Computed values

MAX-phase Ti2GaC, temperature: 300 by r²SCAN (remark: without scattering by electrons; metallic, and in good metals electrons carry most of the heat; the lattice part leaves out scattering by electrons, so may be too high) => largest principal value of the r2SCAN BTE lattice thermal conductivity tensor at 300 K 17.46 W/m-K, mean κ_lat at 300 K with no phonon–isotope scattering (r2SCAN phonon BTE) 16.44 W/m-K, phononic thermal conductivity κph parallel to the crystallographic a axis at 300 K from the BTE at the r2SCAN level 17.46 W/m-K, r2SCAN lattice thermal conductivity κL in the b direction at 300 K from the phonon Boltzmann equation 17.46 W/m-K, c-axis lattice thermal conductivity at 300 K from the Boltzmann transport equation with r2SCAN 13.02 W/m-K
Ge4SnS3Se2 in Imm2, #44 by LDA (remark: doubtful: it includes the strain energy of another functional's geometry) => ΔEf -0.30 eV atom⁻¹
strontium zinc tungsten oxide Sr2ZnWO6 in P2_1/c, #14 by r²SCAN => highest polar longitudinal optical phonon frequency 749 cm-1
LiPtAl2 intermetallic in Fm-3m, #225 by r²SCAN => ωp 7.19 eV, rms band velocity at the Fermi level 10.9 ×10⁵ m/s, ρλ 10.7 ×10⁻¹⁶ Ω m²